Simulation summary

* tetragonal Bi2OS2(001)/cubic NaF(100): r²SCAN+rVV10 work of separation 0.27 J/m², shortest distance across 2.94 Å, interface dipole 0.09 eV
* face-centered cubic Al(111)/scheelite-type CaWO4(101): r²SCAN+rVV10 (remark: this method failed a lab check: work of separation) work of separation 0.605 J/m²
* antifluorite Na2O(111)/cubic CeO2(111): r²SCAN+rVV10 work of separation 0.973 J/m², shortest distance across 2.57 Å, interface dipole -2.60 eV
* hexagonal TiB2(0001)/cubic ScB12(111): r²SCAN+rVV10 work of separation 9.00 J/m², shortest distance across 2.35 Å, contact potential -1.18 eV
* Pnma YScO3(100) on Fd-3m La2Zr2O7(110): r²SCAN+rVV10 work of separation 1.15 J/m², shortest distance across 2.15 Å, interface dipole 0.154 eV
* α-Ge3N4(10-10)/trigonal SrMg2As2(10-11): r²SCAN+rVV10 work of separation 1.74 J/m², shortest distance across 2.00 Å, interface dipole 1.12 eV
* monoclinic NbAs2(20-1)/tetragonal Si3Ge(210) [diamond structure (310)]: r²SCAN+rVV10 (remark: this method failed a lab check: work of separation) work of separation 1.81 J/m²
* yellow TlI(001)/orthorhombic La3TaO7(001): r²SCAN+rVV10 work of separation 0.665 J/m², shortest distance across 2.50 Å, interface dipole 1.74 eV
* Fm-3m Th(100) on Fm-3m HfN(100): r²SCAN+rVV10 work of separation 2.17 J/m², shortest distance across 2.77 Å, contact potential 1.26 eV
* Mg(0001) coating on Al-terminated 211 MAX-structured Ta2AlC(0001): r²SCAN+rVV10 work of separation 1.96 J/m², work of adhesion (at most twice the metal's surface energy) 1.33 J/m², contact angle 0 degrees, spacing 2.50 Å
* Im-3m Ta(100) on P-1 HfZrO4(001) [baddeleyite (001)]: r²SCAN+rVV10 (remark: this method failed a lab check: work of separation) work of separation 2.47 J/m²
* cubic La2Hf2O7(110)/vacancy-ordered double perovskite Cs2ZrCl6(110): r²SCAN+rVV10 work of separation 0.515 J/m², shortest distance across 3.04 Å, interface dipole -0.290 eV
* face-centered cubic Al(111)/hexagonal NbAu2(10-10), lattice match 4: r²SCAN+rVV10 work of separation 3.96 J/m², shortest distance across 2.55 Å, contact potential -0.00613 eV
* Im-3m Na(111) on P42/mnm TaO2(100): r²SCAN+rVV10 work of separation 0.898 J/m², shortest distance across 2.30 Å, contact potential -1.73 eV
* Pc Ag2ZnSiS4(010) on I-42d CuInS2(101): r²SCAN+rVV10 work of separation 0.57 J/m², shortest distance across 2.30 Å, interface dipole -0.37 eV
* P63/mmc Co(0001) on P-3c1 Mg4Ta2O9(0001): r²SCAN+rVV10 (remark: this method failed a lab check: work of separation) work of separation 0.833 J/m²
* tetragonal LuVO4(110)/cubic SrSe(100): r²SCAN+rVV10 work of separation 0.58 J/m², shortest distance across 2.43 Å, interface dipole 0.63 eV
* rhombohedral YI3(0001)/trigonal SrMg2Sb2(0001): r²SCAN+rVV10 work of separation 0.235 J/m², shortest distance across 3.20 Å, interface dipole -0.268 eV
* Pt(001) on SnO2-ended BaSnO3(001) (cubic perovskite structure): r²SCAN+rVV10 (remark: this method failed a lab check: a work of adhesion's change between two substrates) work of separation 1.97 J/m², work of adhesion (at most twice the metal's surface energy) 1.97 J/m², contact angle 102 degrees
* t-ZrO2(101)/rhombohedral SbI3(0001): r²SCAN+rVV10 work of separation 0.369 J/m², shortest distance across 2.99 Å, interface dipole 0.154 eV
* cubic ScNiSb(110)/orthorhombic GeS(100), lattice match 2: r²SCAN+rVV10 work of separation 1.04 J/m², shortest distance across 2.32 Å, interface dipole -0.0983 eV
* hexagonal Mg(10-10)/HfO2(010) [Pbca]: r²SCAN+rVV10 (remark: this method failed a lab check: work of separation) work of separation 1.43 J/m²
* P63/mmc C(0001) on Fm-3m CeO2(111): r²SCAN+rVV10 (remark: this method failed a lab check: work of separation) work of separation 0.366 J/m²
* NaCl-type LiI(110)/rhombohedral perovskite CsGeI3(11-20): r²SCAN+rVV10 work of separation 0.227 J/m², shortest distance across 2.97 Å, interface dipole 0.223 eV
* hexagonal NbN(10-10)/cubic HfN(100): r²SCAN+rVV10 work of separation 2.53 J/m², shortest distance across 2.16 Å, contact potential 3.49 eV
* Fm-3m LaBi(100) on Fm-3m Au(111), fit 2: r²SCAN+rVV10 work of separation 1.59 J/m², shortest distance across 2.82 Å, contact potential -1.44 eV
* orthorhombic perovskite GdGaO3(100)/cubic ErNiSb(110): r²SCAN+rVV10 work of separation 1.65 J/m², shortest distance across 2.05 Å, interface dipole 0.09 eV
* cubic AuZn(111)/face-centered cubic Au(111): r²SCAN+rVV10 work of separation 2.16 J/m², shortest distance across 2.46 Å, contact potential -0.654 eV
* orthorhombic AlGaN2(010) [wurtzite (10-10)]/orthorhombic MgSiN2(100): r²SCAN+rVV10 work of separation 4.07 J/m², shortest distance across 1.79 Å, interface dipole 0.69 eV
* rhombohedral PdCoO2(01-12)/hexagonal Cr2AlC(10-10): r²SCAN+rVV10 work of separation 2.49 J/m², shortest distance across 1.89 Å, contact potential 0.586 eV
* hexagonal WSe2(0001)/rhombohedral MgPSe3(0001): r²SCAN+rVV10 work of separation 0.285 J/m², shortest distance across 3.63 Å, interface dipole 0.00290 eV
* Fm-3m LiF(100) on P4/nmm LaOF(100), fit 2: r²SCAN+rVV10 work of separation 0.494 J/m², shortest distance across 1.99 Å, interface dipole 0.374 eV